{"compound": "C₁₆H₁₄N₄O₆", "space_group": "P2₁/c", "system": "oxygen vacancy (V_{O}), position 4e, fractional coordinates 0.01, 0.25, 0.17, with the crystal's decomposition phases as atomic reservoirs", "method": "r²SCAN+rVV10 with HSE06 band edges", "defect formation energy at mid-gap [eV]": 0.79}
{"compound": "KVO₂(TeO₄)·H₂O", "space_group": "P2₁/c", "method": "r²SCAN", "a-axis lattice thermal conductivity at 300 K (r2SCAN, phonon BTE) [W m⁻¹ K⁻¹]": 1.27, "lattice contribution to the thermal conductivity along b at 300 K (Boltzmann transport, r2SCAN meta-GGA) [W m⁻¹ K⁻¹]": 1.15, "c-axis κ_lat at 300 K from first-principles Boltzmann transport (r²SCAN) [W m⁻¹ K⁻¹]": 1.48, "mean free path above which phonons carry half of the heat at 300 K (Boltzmann transport, r²SCAN) [nm]": 8.7, "isotope-pure κ_ph at T = 300 K, averaged over directions (BTE, r2SCAN) [W m⁻¹ K⁻¹]": 1.23, "fractional four-phonon contribution to the inverse lifetime of heat-carrying phonons at 300 K from Boltzmann transport theory at the r2SCAN level [%]": 16.0}
{"compound": "Ac₂PaN₄", "space_group": "Pbam", "method": "HSE", "computed band gap [eV]": 0.10}
{"compound": "Ba₃Ti₂O₇", "space_group": "Fmm2", "method": "r²SCAN", "electronic contribution to the dielectric constant": 4.87, "lattice contribution to the static dielectric constant": 30.8, "refractive index": 2.21, "birefringence Δn": 0.045, "electronic zero-frequency reflectivity R(0)": 0.142, "optical polarizability [Å³ per formula unit]": 23.3}
{"compound": "MgPd2In2", "space_group": "P-3m1", "method": "r²SCAN", "colour parameter L*": 71, "a* value": 0.00, "CIELAB b* (+ yellow, − blue)": -9, "CIELAB chroma": 9}
{"compound": "spinel ZnAl₂Se₄", "system": "600 K", "method": "r²SCAN", "cubic anharmonic force as a percentage of the harmonic force at classical thermal displacements": 24, "percentage contribution of four-phonon processes to the scattering of heat-carrying phonons": 10, "off-diagonal contribution to lattice thermal conductivity in percent": 11}
{"compound": "InSb₂S₄Cl", "space_group": "C2/m", "method": "r²SCAN+rVV10", "B_0 [GPa]": 35}
{"compound": "TiNbCu2Si4", "space_group": "P4mm", "method": "r²SCAN", "unscreened Drude ħω_p [eV]": 2.89, "unscreened plasma energy (minimum over polarisation directions) [eV]": 1.55, "lowest plasmon excitation energy [eV]": 19.09, "solar-weighted absorptance of an optically thick sample [%]": 46, "T_vis of a 10 nm film [%]": 20, "spectral width of the indefinite-permittivity range [eV]": 0.00}
{"compound": "Ca₂MnNi₂", "space_group": "C2/m", "method": "PBEsol+DMFT", "largest persistent d-electron local moment in the paramagnet [Bohr magnetons]": 3.432, "largest equal-time local magnetic moment of any d shell [Bohr magnetons]": 3.567}
{"compound": "TaNb2Mo3", "space_group": "Cmm2", "system": "V substituting for Ta, 1 in 4", "method": "PET-OMAD-S (machine-learned potential)", "energy of substitution [eV]": 0.05}
{"compound": "CaLaAuSi3", "space_group": "Fmmm", "method": "r²SCAN", "imaginary part of the interband dielectric function at 3 eV": 14, "imaginary part of the interband dielectric function at 5 eV": 7.4}
{"compound": "Sr2(O2)F2", "space_group": "C2/m", "method": "HSE", "computed minimum direct band gap [eV]": 6.10}
{"compound": "GdCo₉Si₂", "space_group": "I4₁/amd", "method": "r²SCAN", "worst-axis ρ_0λ [×10⁻¹⁶ Ω m²]": 23.2, "spin polarization of the current [%]": 70}
{"compound": "Sn₃O₄", "space_group": "Pbam", "method": "HSE06 with spin–orbit coupling", "intrinsic carrier concentration at 900 K [per cm³]": 4.1e+15}
{"compound": "alpha-quartz GeO2", "space_group": "P3121", "system": "N on O's site", "method": "HSE", "total spin moment for q = +1 [Bohr magnetons]": 2, "total spin moment for q = 0 [Bohr magnetons]": 1, "total spin moment for q = -1 [Bohr magnetons]": 0}
{"compound": "SrCa₂LaRu", "space_group": "P4/mmm", "system": "neutral lanthanum vacancy (V_{La}), 30-atom supercell, referenced to the pure elements", "method": "PET-OMAD-S (machine-learned potential)", "formation energy E_f [eV]": 2.16}